Calculated properties

HgCdTe$_2$ (P$\bar{4}$m2, #115) was studied in HSE06, where its high-frequency dielectric constant equals 9.17, its real part of the refractive index equals 3.03, its birefringence magnitude equals 0.025, its sub-bandgap reflectance equals 0.253 and its electronic polarizability α$_e$ equals 24.2 Å³ per formula unit.
PtAsP (P2$_1$3, #198) was studied in HSE06, where its high-frequency dielectric constant equals 18.4, its real part of the refractive index equals 4.29, its birefringence magnitude equals 0.000, its sub-bandgap reflectance equals 0.387 and its electronic polarizability α$_e$ equals 10.3 Å³ per formula unit.
Cu$_2$CrSe$_4$ (P$\bar{4}$2m, #111) was studied in r²SCAN and r²SCAN+rVV10, where its high-frequency dielectric constant equals 9.44, its lattice contribution to the static dielectric constant equals 0.82, its real part of the refractive index equals 3.07, its birefringence magnitude equals 0.375, its sub-bandgap reflectance equals 0.259 and its electronic polarizability α$_e$ equals 27.5 Å³ per formula unit.
When BiAsO4 (P21/c) is measured, the refractive index is 2.2 (rooseveltite, at 589 nm). Within HSE06, bismuth(III) arsenate (P2$_1$/c, #14) is found to have a high-frequency dielectric constant of 4.32, a real part of the refractive index of 2.08, a birefringence magnitude of 0.071, a sub-bandgap reflectance of 0.123 and an electronic polarizability α$_e$ of 10.1 Å³ per formula unit.
Zr$_2$Pd$_2$AlSb (I$\bar{4}$2d, #122) was studied in r2SCAN, where its high-frequency dielectric constant equals 19.0, its lattice contribution to the static dielectric constant equals 4.23, its real part of the refractive index equals 4.36, its birefringence magnitude equals 0.021, its sub-bandgap reflectance equals 0.393 and its electronic polarizability α$_e$ equals 25.3 Å³ per formula unit.
Gd$_3$GaO$_6$ (Cmc2$_1$, #36) was studied in HSE06, where its high-frequency dielectric constant equals 3.81, its real part of the refractive index equals 1.95, its birefringence magnitude equals 0.032, its sub-bandgap reflectance equals 0.104 and its electronic polarizability α$_e$ equals 16.0 Å³ per formula unit.
BaSeS (Cccm, #66) was studied in r²SCAN+rVV10 shifted to the HSE06 gap, where its high-frequency dielectric constant equals 8.42, its optical birefringence (λ → ∞) equals 1.717, its birefringence at a wavelength of 589 nm equals 5.140, its direct absorption edge (α = 1 μm⁻¹) equals 2.05 eV, its calculated onset energy in excess of the band gap E$_g$ equals 0.49 eV and its direct absorption edge (α = 10 μm⁻¹) equals 2.09 eV.
Within HSE06, Bi$_{16}$O$_{25}$ (I$\bar{4}$2m, #121) is found to have a high-frequency dielectric constant of 10.1, a real part of the refractive index of 3.18, a birefringence magnitude of 0.947, a sub-bandgap reflectance of 0.273 and an electronic polarizability α$_e$ of 123 Å³ per formula unit.
ScZr$_3$F$_{15}$ (R$\bar{3}$c, #167) was studied in HSE06, where its high-frequency dielectric constant equals 2.52, its real part of the refractive index equals 1.59, its birefringence magnitude equals 0.001, its sub-bandgap reflectance equals 0.051 and its electronic polarizability α$_e$ equals 18.7 Å³ per formula unit.
Na$_5$Fe$_3$F$_{14}$ (P2$_1$/c, #14) was studied in HSE06, where its high-frequency dielectric constant equals 2.12, its real part of the refractive index equals 1.45, its birefringence magnitude equals 0.010, its sub-bandgap reflectance equals 0.034 and its electronic polarizability α$_e$ equals 18.0 Å³ per formula unit.
Within r²SCAN and HSE06, FeTh$_2$S$_5$ (C2/c, #15) is found to have a high-frequency dielectric constant of 7.70, a lattice contribution to the static dielectric constant of 14.8, a real part of the refractive index of 2.77, a birefringence magnitude of 0.083, a sub-bandgap reflectance of 0.221 and an electronic polarizability α$_e$ of 28.5 Å³ per formula unit.
Within HSE06, LiNdTiO4 (P4/nmm) is found to have a high-frequency dielectric constant of 4.19, a real part of the refractive index of 2.05, a birefringence magnitude of 0.042, a sub-bandgap reflectance of 0.118 and an electronic polarizability α$_e$ of 10.3 Å³ per formula unit.
Rb$_2$CoSe$_2$ (Ibam, #72) was studied in r²SCAN+rVV10 and HSE06, where its high-frequency dielectric constant equals 4.03, its lattice contribution to the static dielectric constant equals 2.79, its real part of the refractive index equals 2.01, its birefringence magnitude equals 0.245, its sub-bandgap reflectance equals 0.112 and its electronic polarizability α$_e$ equals 18.6 Å³ per formula unit.
Na$_2$Li$_3$FeO$_4$ (Pnnm, #58) was studied in HSE06, where its high-frequency dielectric constant equals 2.94, its real part of the refractive index equals 1.71, its birefringence magnitude equals 0.022, its sub-bandgap reflectance equals 0.069 and its electronic polarizability α$_e$ equals 10.0 Å³ per formula unit.
CaCoTeO$_5$ (C2/c, #15) was studied in r²SCAN+U and HSE06, where its high-frequency dielectric constant equals 3.58, its lattice contribution to the static dielectric constant equals 8.19, its real part of the refractive index equals 1.89, its birefringence magnitude equals 0.055, its sub-bandgap reflectance equals 0.095 and its electronic polarizability α$_e$ equals 11.5 Å³ per formula unit.
In2Te2S (I41md) was studied in r²SCAN and r²SCAN+rVV10, where its high-frequency dielectric constant equals 5.76, its lattice contribution to the static dielectric constant equals 2.93, its real part of the refractive index equals 2.40, its birefringence magnitude equals 0.084, its sub-bandgap reflectance equals 0.170 and its electronic polarizability α$_e$ equals 29.1 Å³ per formula unit.
Within HSE06, BaSr$_4$S$_5$ (Immm, #71) is found to have a high-frequency dielectric constant of 4.23, a real part of the refractive index of 2.06, a birefringence magnitude of 0.002, a sub-bandgap reflectance of 0.119 and an electronic polarizability α$_e$ of 35.0 Å³ per formula unit.
BaAg2SnSe2S2 (C2) was studied in HSE06, where its high-frequency dielectric constant equals 6.21, its real part of the refractive index equals 2.49, its birefringence magnitude equals 0.230, its sub-bandgap reflectance equals 0.183 and its electronic polarizability α$_e$ equals 31.8 Å³ per formula unit.
Within HSE06, Mg$_3$B$_7$O$_{13}$F (R3c, #161) is found to have a high-frequency dielectric constant of 2.53, a real part of the refractive index of 1.59, a birefringence magnitude of 0.026, a sub-bandgap reflectance of 0.052 and an electronic polarizability α$_e$ of 17.6 Å³ per formula unit.
Sr$_2$BiCoO$_6$ (I4/m, #87) was studied in HSE06, where its high-frequency dielectric constant equals 5.45, its real part of the refractive index equals 2.33, its birefringence magnitude equals 0.187, its sub-bandgap reflectance equals 0.160 and its electronic polarizability α$_e$ equals 18.8 Å³ per formula unit.
Within r2SCAN, trithorium tetranitride (R$\bar{3}$m, #166) is found to have a high-frequency dielectric constant of 8.05, a lattice contribution to the static dielectric constant of 43.1, a real part of the refractive index of 2.84, a birefringence magnitude of 0.085, a sub-bandgap reflectance of 0.229 and an electronic polarizability α$_e$ of 19.9 Å³ per formula unit.
Within r2SCAN, In$_3$Ta$_3$O$_6$(BO$_3$)$_2$ (P$\bar{6}$2m, #189) (remark: has imaginary modes) is found to have a high-frequency dielectric constant of 5.37, a real part of the refractive index of 2.32, a birefringence magnitude of 0.054, a sub-bandgap reflectance of 0.158, an electronic polarizability α$_e$ of 37.9 Å³ per formula unit and a highest infrared-active longitudinal optical mode frequency of 1333 cm-1.
Measurements on HgGa2S4 (I-4) find a refractive index of 2.6112 (at 600.9 nm, in the basal plane, 298 K) and a size of the birefringence of 0.06 (defect chalcopyrite, approximate). Within r2SCAN, defect chalcopyrite mercury gallium sulfide (I$\bar{4}$, #82) is found to have a high-frequency dielectric constant of 6.06, a lattice contribution to the static dielectric constant of 5.19, a real part of the refractive index of 2.46, a birefringence magnitude of 0.064, a sub-bandgap reflectance of 0.178 and an electronic polarizability α$_e$ of 24.0 Å³ per formula unit.
tricalcium diarsenide (P$\bar{3}$m1, #164) was studied in r²SCAN and r²SCAN+rVV10, where its high-frequency dielectric constant equals 7.00, its lattice contribution to the static dielectric constant equals 7.55, its real part of the refractive index equals 2.65, its birefringence magnitude equals 0.093, its sub-bandgap reflectance equals 0.204 and its electronic polarizability α$_e$ equals 22.2 Å³ per formula unit.